Q: What does r2SCAN give for LaIrPdGe2 (P4/nmm)?
A: The La 5d orbital occupancy per atom is 2.1, the occupied La 5d band center relative to the Fermi level is -2.67 eV, the La 4f orbital occupancy per atom is 0.2, the occupied La 4f band center relative to the Fermi level is -1.94 eV, the Ir 5d orbital occupancy per atom is 8.0 and the occupied Ir 5d band center relative to the Fermi level is -2.86 eV.

Task: estimate the r2SCAN result for Ti5Sn2C3 (R-3m).
Answer: Ti 3d orbital occupancy per atom 2.8, occupied Ti 3d band center relative to the Fermi level -2.80 eV, Sn 5s orbital occupancy per atom 1.4, occupied Sn 5s band center relative to the Fermi level -7.86 eV, Sn 5p orbital occupancy per atom 2.9 and C 2p orbital occupancy per atom 3.4